DFT results

tetragonal Na2BaPa2O7 (I4/mmm, No. 139) / DFT (r2SCAN) / bulk elastic modulus 89 GPa
monoclinic GaAlBP3 (Cm, No. 8) / DFT (r2SCAN) / bulk elastic modulus 107 GPa
tetragonal Sb4BNAs4 (I-4, No. 82) / DFT-PBEsol / bulk elastic modulus 56 GPa
monoclinic PtSe4 (P2_1/c, No. 14) / r²SCAN+rVV10 / bulk elastic modulus 38 GPa
rhombohedral ordered MgTe0.5S0.5 (R3m, No. 160) / r²SCAN+rVV10 / bulk elastic modulus 46 GPa
L12 ScIr3 / DFT (r2SCAN) / bulk elastic modulus 265 GPa
monoclinic lutetium hafnate (C2/m, No. 12) / DFT (r2SCAN) / bulk elastic modulus 119 GPa
monoclinic CoAsP (P2_1, No. 4) / DFT (r2SCAN) / bulk elastic modulus 157 GPa